Calculated properties

P2/c ZnWO4(010) on Pnnm PtO2(100) by r2SCAN+rVV10 → work of separation per unit area 0.752 J/m², d_min (film–substrate) 1.96 Å, interface dipole potential -1.22 eV
hexagonal ScTe(10-10)/tetragonal TlSe(100) by r2SCAN+rVV10 (remark: this method failed a lab check: work of separation) → work of separation per unit area 0.803 J/m²
Pb6LaO7Br in Cmcm, No. 63 by r2SCAN+rVV10 → m*e (∥ layers) 0.35 m₀, electron density-of-states effective mass 0.37 m₀, effective DOS Nc (T = 300 K) 5.7e+18 per cm³, energy distance from the lowest conduction band to the next 0.27 eV, effective hole mass 1.5 m₀, in-plane hole effective mass 1.0 m₀
Ag3SbS3 in P21/c by r2SCAN → me* along b 0.47 m₀, CB effective mass me* at 4° from the a* direction 0.55 m₀, electron m* at 4° relative to the c axis 1.1 m₀